Compound	Symmetry	Case	expt.	Theory	Remark	Result
InAgFr2Cl6	#225	-	-	r2SCAN+rVV10	-	distance to the convex hull 0.0 meV atom⁻¹; D<sub>calc</sub> 5.08 g/cm³; ΔE<sub>f</sub> with SOC -1.726 eV per atom
orthorhombic AgBiSCl<sub>2</sub>	#63	Ni incorporated on the Bi sublattice	-	r2SCAN with HSE06 band edges	-	(-/0) thermodynamic transition level above the valence band edge 0.26 eV; (-/0) thermodynamic transition level below the conduction band edge 1.70 eV; (2-/-) thermodynamic transition level above the valence band edge 1.32 eV; (2-/-) thermodynamic transition level below the conduction band edge 0.64 eV
monoclinic YSbS<sub>3</sub>	#11	-	-	r2SCAN+SOC	The undoped crystal's own electrons and holes change the coefficient by 10 μV/K or more up to 10¹⁸ per cm³ at 900 K, and the second set's often at heavier doping and lower temperature too. Those values hang on the gap, and on giving electrons and holes the same relaxation time. r2SCAN usually makes a gap too narrow. HSE06 gives these bands a gap of 1.36 eV	undoped Seebeck coefficient at 600 K -31 μV K⁻¹; undoped Seebeck coefficient at 900 K -64 μV K⁻¹
orthorhombic NbNiPt<sub>2</sub>	#59	-	-	r2SCAN	-	plasma energy 3.89 eV; rms electron group velocity at E<sub>F</sub> 4.15 ×10⁵ m/s; ρλ 14.9 ×10⁻¹⁶ Ω m²; plasma frequency along the direction where it is lowest 2.80 eV; plasma frequency along the direction where it is highest 4.57 eV; best-axis ρλ 10.9 ×10⁻¹⁶ Ω m²
BN	F-43m	-	refractive index 2.117 (cubic (zincblende), at 589 nm, 300 K)	HSE06+BSE	-	refractive index n at 589 nm with electron-hole interaction 2.249
triclinic Mo<sub>2</sub>Si<sub>4</sub>O<sub>7</sub>(PO<sub>4</sub>)<sub>4</sub>	#2	-	-	r2SCAN+U	-	hole effective mass along a 2.3 m_e
orthorhombic Y<sub>3</sub>Au<sub>4</sub>Zn<sub>4</sub>	#71	-	-	r2SCAN	-	DOS(E<sub>F</sub>) 0.49 per eV per atom
Si3O5NH	Cm	-	-	r2SCAN+rVV10	-	shear modulus 27 GPa; elastic modulus (E) 59 GPa